Calculated properties

1. TaIrAl (P6̄2m): r2SCAN+rVV10 unit cell volume 138.8 Å³, number of formula units Z 3
2. Ag₂Al (Pnma): PET-OMat-S (machine-learned potential) unit-cell volume (12 atoms) 203.2 Å³, volume per atom 16.94 Å³
3. CdMgTe₂ (P3m1): PW91 cell volume 143.4 Å³, number of formula units Z 1
4. GeTe (F-43m): RPBE unit cell volume 322.5 Å³, number of formula units Z 4
5. MnBiO (R3̄m): GGA-PBEsol cell volume (hexagonal axes) 316.4 Å³, number of formula units Z 6
6. V₅Al₂C₃ (R3̄m): HSE unit cell volume (hexagonal axes) 330.3 Å³, number of formula units Z 3, volume per atom 11.01 Å³
7. Rb₂CuCoF₆ (Cmmm): r2SCAN+U cell volume V 280.2 Å³, number of atoms in the cell 20
8. ScNi₄Al₃ (R3̄m): r²SCAN unit cell volume (hexagonal axes) 304.1 Å³, number of atoms in the cell 24
9. NbW₄Mo (C2/m): MACE-MPA-0 (machine-learned potential) volume of the conventional unit cell (12 atoms) 196.0 Å³
10. Ge3P2Se3 (R3m): r2SCAN+D4 conventional cell volume (hexagonal axes) 547.2 Å³, number of formula units Z 3
11. MnFe15 (Pm-3m): vdW-DF2 unit cell volume (Z = 1) 192.1 Å³
12. filled skutterudite EuRu₄Sb₁₂: PBE+D3 unit-cell volume 799.7 Å³, number of atoms in the cell 34
13. BaPbHf₂O₆ (Pmm2): SevenNet-l3i5 (machine-learned potential) conventional cell volume (Z = 1) 147.3 Å³, volume per atom 14.73 Å³
14. In₂AlAs₂Sb (Imm2): GGA-PBE cell volume 356.0 Å³, number of atoms in the cell 12, volume per atom 29.67 Å³
15. Cd₂TeO₅ (Cmcm): HSE volume of the unit cell (Z = 4) 462.7 Å³
16. Hf₆RuSb₂ (P6̄2m): r²SCAN unit cell volume (9 atoms) 188.8 Å³